Computed values

Q: What does r²SCAN give for Y2Ag2Zn3 (C2/m)?
A: The 4d orbital population per Y atom (occupied states) is 2.5, the EF-referenced center of mass of the occupied Y 4d partial DOS is -1.94 eV, the 4d orbital population per Ag atom (occupied states) is 9.8, the EF-referenced center of mass of the occupied Ag 4d partial DOS is -5.34 eV, the 3d orbital population per Zn atom (occupied states) is 10 and the EF-referenced center of mass of the occupied Zn 3d partial DOS is -7.42 eV.

Q: What does r²SCAN give for Pd5LaCaSi2 (P4/mmm)?
A: The 3p orbital population per Si atom (occupied states) is 3.1 and the EF-referenced center of mass of the occupied Si 3p partial DOS is -3.57 eV.

Q: What does r²SCAN give for PtTi2P2 (P63/mmc)?
A: The 3d orbital population per Ti atom (occupied states) is 3.0, the EF-referenced center of mass of the occupied Ti 3d partial DOS is -2.35 eV, the 5d orbital population per Pt atom (occupied states) is 8.7, the EF-referenced center of mass of the occupied Pt 5d partial DOS is -5.13 eV, the 3p orbital population per P atom (occupied states) is 3.9 and the EF-referenced center of mass of the occupied P 3p partial DOS is -4.68 eV.

Q: What does r2SCAN+U give for MgFeSe2O8 (I-4m2)?
A: The 3d orbital population per Fe atom (occupied states) is 6.1, the Fe 3d-band center vs. VBM (occupied states) is -3.42 eV, the 4p orbital population per Se atom (occupied states) is 1.4, the Se 4p-band center vs. VBM (occupied states) is -7.41 eV, the 2p orbital population per O atom (occupied states) is 4.9 and the O 2p-band center vs. VBM (occupied states) is -4.26 eV.

Q: What does r²SCAN give for Zn2Cu2Ni (Cmmm)?
A: The 3d orbital population per Ni atom (occupied states) is 9.1, the EF-referenced center of mass of the occupied Ni 3d partial DOS is -1.88 eV, the 3d orbital population per Cu atom (occupied states) is 9.8, the EF-referenced center of mass of the occupied Cu 3d partial DOS is -3.17 eV, the 3d orbital population per Zn atom (occupied states) is 10 and the EF-referenced center of mass of the occupied Zn 3d partial DOS is -7.76 eV.

Q: What does r²SCAN give for SnGa5SrBa4 (P-6m2)?
A: The 5p orbital population per Ba atom (occupied states) is 5.9, the EF-referenced center of mass of the occupied Ba 5p partial DOS is -14.19 eV, the 4s orbital population per Ga atom (occupied states) is 1.2, the EF-referenced center of mass of the occupied Ga 4s partial DOS is -5.88 eV, the 4p orbital population per Ga atom (occupied states) is 2.6 and the EF-referenced center of mass of the occupied Ga 4p partial DOS is -2.38 eV.

Q: What does r²SCAN give for In3Ag2PdY3 (P-62m)?
A: The 4d orbital population per Y atom (occupied states) is 2.0, the EF-referenced center of mass of the occupied Y 4d partial DOS is -2.04 eV, the 4d orbital population per Pd atom (occupied states) is 9.3, the EF-referenced center of mass of the occupied Pd 4d partial DOS is -3.28 eV, the 4d orbital population per Ag atom (occupied states) is 9.7 and the EF-referenced center of mass of the occupied Ag 4d partial DOS is -5.38 eV.

Task: estimate the r²SCAN result for Hf12InAl3 (P4/mmm).
Answer: 3p orbital population per Al atom (occupied states) 2.4 and EF-referenced center of mass of the occupied Al 3p partial DOS -2.66 eV